First-principles data

Crystal; Symmetry; Method; Result
K4I3Cl; Pm-3m; PBEsol; "volume of the unit cell 324.7 Å³; number of formula units Z 1"
AlTe; I4/mcm; PBEsol; volume of the unit cell (16 atoms) 418.7 Å³
IrRu3; P6_3/mmc; PBEsol; "volume of the unit cell (8 atoms) 107.9 Å³; volume per atom 13.49 Å³"
NaLiNb2O6; R3; SevenNet-0 (machine-learned potential); "volume of the unit cell (hexagonal axes) 376.7 Å³; number of formula units Z 3; volume per atom 12.56 Å³"